First-principles data

ZrSnO4 in Cmmm, orthorhombic by PET-OMat-S (machine-learned potential) => unit-cell volume (Z = 2) 154.8 Å³
Cs2TiN2 in Ibam, orthorhombic by r²SCAN => unit-cell volume (20 atoms) 506.8 Å³
Pb2NbIrO6 in Fm-3m, cubic by SevenNet-l3i5 (machine-learned potential) => unit-cell volume 534.8 Å³, number of formula units Z 4
Cd6Se3Te2S in P31m by SG4 => unit-cell volume (Z = 1) 353.9 Å³
La2Ni3Si2 in C2/m, monoclinic by r²SCAN => unit-cell volume 249.8 Å³, number of formula units Z 2
CaVSiO5 in Cc, monoclinic by r²SCAN => unit-cell volume (32 atoms) 361.3 Å³, volume per atom 11.29 Å³
Ta3Ru12Ga10Ge in Amm2, orthorhombic by r²SCAN => unit-cell volume 734.8 Å³, number of formula units Z 2, volume per atom 14.13 Å³
Ta2CdC in P63/mmc, hexagonal by PBEsol => unit-cell volume 121.5 Å³, number of formula units Z 2
Fe5RhPt2 in P3m1, trigonal by MACE-MPA-0 (machine-learned potential) => unit-cell volume 108.2 Å³, number of formula units Z 1
ZnGeP2 in R3m, rhombohedral by PBEsol => unit-cell volume (hexagonal axes, 12 atoms) 238.3 Å³
ErCrCoSi2 in P4/mmm, tetragonal by r²SCAN => unit-cell volume (Z = 4) 306.2 Å³, volume per atom 15.31 Å³
SrCaF4 in R-3m, rhombohedral by PBEsol => unit-cell volume (hexagonal axes) 263.6 Å³, number of atoms in the cell 18
In3GaN2As2 in Pmm2 by PBEsol => unit-cell volume 158.9 Å³, number of formula units Z 1
ZnTe in P3m1, trigonal by Stillinger-Weber (force field) => unit-cell volume (20 atoms) 567.7 Å³
HfTi2O6 in C2, monoclinic by LDA+U => unit-cell volume (Z = 2) 223.8 Å³
LaZn2InAs in P4/nmm, tetragonal by PBE => unit-cell volume 224.1 Å³, number of atoms in the cell 10
SrCuGaP2 in I-4m2, tetragonal by PET-OMat-S (machine-learned potential) => unit-cell volume 194.8 Å³, number of atoms in the cell 10
InNbCl6 in P312, trigonal by r2SCAN+rVV10 => unit-cell volume 223.4 Å³, number of formula units Z 1
CaFe2HfO6 in R32, rhombohedral by PBEsol => unit-cell volume (hexagonal axes, 30 atoms) 304.9 Å³
Mg3AgCu2 in P4/mmm, tetragonal by optB88-vdW => unit-cell volume (6 atoms) 98.21 Å³
wurtzite ZnS in P63mc by HSEsol => unit-cell volume 77.28 Å³, number of formula units Z 2
Mn2SbNbO7 in Ima2, orthorhombic by PBE+U => unit-cell volume (44 atoms) 578.2 Å³
Sr5Ca in Pmmn, orthorhombic by r²SCAN => unit-cell volume 653.0 Å³, number of atoms in the cell 12
Sc3ZnO in Pm-3m, cubic by PBEsol => unit-cell volume (5 atoms) 80.15 Å³, volume per atom 16.03 Å³